Calculations on ordered Hg$_{0.5}$Cd$_{0.5}$Se (Cm) with r2SCAN+rVV10 yield a spontaneous electric polarisation (P$_s$) of 48.8 μC/cm², an upper-bound estimate of the polarization reversal barrier E$_b$ of 89.5 meV per atom, an upper bound on the polar well depth of 80.5 meV per atom, an intrinsic coercive field E$_c$ (upper bound) of 31.8 MV/cm and a total-energy difference E(nonpolar reference) − E(polar) of 80.5 meV per atom.
With DFT-r2SCAN, we obtain for AgCrS$_2$ (R3m) a spontaneous electric polarisation (P$_s$) of 13.7 μC/cm², an upper bound on the polar well depth of -14.4 meV per atom, an intrinsic coercive field E$_c$ (upper bound) of 114 MV/cm and a total-energy difference E(nonpolar reference) − E(polar) of -14.4 meV per atom.